Simulation summary

* tetragonal Al4CoGd2Ge2 [I4/mmm]: MACE-MPA-0 (machine-learned potential) cell volume (18 atoms) 340.1 Å³